First-principles data

monoclinic Ba₂SiGeF₁₂ (space group C2/m) was studied in PET-MAD-S 1.6 (machine-learned potential), where its unit cell volume equals 430.7 Å³ and its number of formula units Z equals 2.

Li3B3N4 (space group Pbcm) was studied in r2SCANh, where its volume of the unit cell equals 335.6 Å³, its number of formula units Z equals 4 and its volume per atom equals 8.390 Å³.